Simulation summary

r2SCAN gives the (110) surface of palladium dioxide (PdO₂) (space group Pnnm) (top layer O, then O and 2 Pd) an isotropic part of the surface stress tensor (positive for tension) of 1.2 N/m.
r2SCAN+U predicts that CrInBi₂O₆(101̄) surface (space group P2₁/c) (top layer 2 O, then O, Bi₂InCr, O, 2 O and O) has an isotropic part of the surface stress tensor (positive for tension) of 0.2 N/m.
r2SCAN gives the (001) surface of Ba3Au4In4 (space group Immm) (ending in Au over 2 In) an isotropic part of the surface stress tensor (positive for tension) of -0.5 N/m.
r2SCAN gives IrAl₂In₂Ba₅O₁₃Cl(0001) surface (space group P6₃/mmc) (top layer half a layer of BaOCl, then Al) an isotropic part of the surface stress tensor (positive for tension) of 0.6 N/m.
r2SCAN gives Al₂Zn₉Y₃(011) surface (space group Immm) (top layer half a layer of Zn, then Zn and YZnAl) an isotropic part of the surface stress tensor (positive for tension) of -0.1 N/m.
r2SCAN+rVV10 predicts that antiperovskite AlLa₃N(111) surface (space group Pm3̄m) (top layer half a layer of N, then La₃Al) has an isotropic part of the surface stress tensor (positive for tension) of 0.7 N/m.
r2SCAN+rVV10 predicts that the (011) surface of CoBi3 (space group P21/c) (ending in Bi over Bi and Bi) has an isotropic part of the surface stress tensor (positive for tension) of 0.3 N/m.
r2SCAN gives Ir₂YB₂(010) surface (space group Fddd) (top layer B, then YIr₂) an isotropic part of the surface stress tensor (positive for tension) of 2.6 N/m.
r2SCAN gives Sc₃PN(130) surface (space group Cmcm) (top layer P, then Sc) an isotropic part of the surface stress tensor (positive for tension) of 1.7 N/m.
r2SCAN gives ZnRhV(100) surface (space group P4/nmm) (top layer ZnRhV, then ZnRhV) an isotropic part of the surface stress tensor (positive for tension) of 3.7 N/m.
r2SCAN predicts that PdNbSi(001) surface (space group Pnma) (top layer Nb, then Si) has an isotropic part of the surface stress tensor (positive for tension) of 2.7 N/m.
r2SCAN gives the (103) surface of Mg3ZnIn2 (space group P4/mmm) (ending in Mg over In) an isotropic part of the surface stress tensor (positive for tension) of 1.4 N/m.
r2SCAN+rVV10 predicts that the (001) surface of uranium nitride bromide (UNBr) (space group P4/nmm) (top layer Br, then U) has an isotropic part of the surface stress tensor (positive for tension) of 1.0 N/m.
r2SCAN gives CuCaSrSi₃(111) surface (space group Fmmm) (top layer 2 Si, then SrCa) an isotropic part of the surface stress tensor (positive for tension) of 0.7 N/m.
r2SCAN gives Ni₄Sr₃Ge₄(017) surface (space group Immm) (top layer Ni, then Ni and Ge) an isotropic part of the surface stress tensor (positive for tension) of 0.2 N/m.
r2SCAN gives AlRu₃Sc₄(101̄1) surface (space group R3̄m) (top layer half a layer of Al, then Sc) an isotropic part of the surface stress tensor (positive for tension) of 1.6 N/m.
r2SCAN gives Sc₄C₅(201) surface (space group Pbam) (top layer C, then ScC) an isotropic part of the surface stress tensor (positive for tension) of 1.5 N/m.
r2SCAN predicts that Ni₄Sr₃Li₃N₄(001) surface (space group Immm) (top layer Sr, then LiNi₂N₂) has an isotropic part of the surface stress tensor (positive for tension) of 1.3 N/m.
r2SCAN predicts that Pd₁₃B₂(131) surface (space group P1̄) (top layer Pd₁₃B₂, then Pd₁₃B₂) has an isotropic part of the surface stress tensor (positive for tension) of 2.4 N/m.
r2SCAN+rVV10 predicts that the (10-10) surface of RbYTe2 (space group P63/mmc) (ending in Rb (out of RbTe2) over 2 Te (out of RbTe2) and 2 Y) has an isotropic part of the surface stress tensor (positive for tension) of 0.3 N/m.
r2SCAN predicts that Zn₂GeAs₃(010) surface (space group Cc) (top layer half a layer of Zn₂As₂, then ZnGeAs₂) has an isotropic part of the surface stress tensor (positive for tension) of 0.1 N/m.
r2SCAN gives Ba₂CuP₂O₈(001) surface (space group C2/m) (top layer O, then O and Ba) an isotropic part of the surface stress tensor (positive for tension) of 0.9 N/m.
r2SCAN gives the (001) surface of CuTa2O6 (space group P42/mnm) (ending in half a plane of CuO2 over TaO2) an isotropic part of the surface stress tensor (positive for tension) of -0.8 N/m.
r2SCAN predicts that Os₂Mg₄LiH₁₃(0001) surface (space group P6₃/mmc) (top layer MgH₃, then Os) has an isotropic part of the surface stress tensor (positive for tension) of 0.7 N/m.
r2SCAN gives TaPbS₂(101̄0) surface (space group P6₃/mmc) (top layer Ta, then Pb₂S₄) an isotropic part of the surface stress tensor (positive for tension) of 0.2 N/m.
r2SCAN predicts that TiBa₃O₅(100) surface (space group I4/mcm) (top layer Ba, then 2 O) has an isotropic part of the surface stress tensor (positive for tension) of 0.5 N/m.
r2SCAN gives PtCa₄O₆(011̄2) surface (space group R3̄c) (top layer half a layer of O, then half a layer of PtO and Ca) an isotropic part of the surface stress tensor (positive for tension) of -1.6 N/m.
r2SCAN gives Nb₃SnS₆(0001) surface (space group P6₃22) (top layer half a layer of Sn, then 3 S) an isotropic part of the surface stress tensor (positive for tension) of -0.1 N/m.